Computed values

| Formula | Space group | Functional | Electronic specific heat coefficient [mJ/(mol K²)] |
|---|---|---|---|
| Al3AgNiPtZr3 | P-6 | PBEsol+DMFT | 12.222 |